Simulation summary

GaIn₄N₅ (I4̄) was studied in r2SCAN+rVV10, where its shear modulus equals 63 GPa and its Young's modulus equals 165 GPa.